DFT results

Q: What does SevenNet-0 (machine-learned potential) give for CoPt2Cu in Pmmm?
A: The volume of the unit cell is 55.57 Å³, the number of atoms in the cell is 4 and the volume per atom is 13.89 Å³.

Task: estimate the vdW-DF3-opt1 result for Ag1 As1 Ba2 in R-3m, rhombohedral.
Answer: conventional cell volume (hexagonal axes) 457.0 Å³ and number of formula units Z 3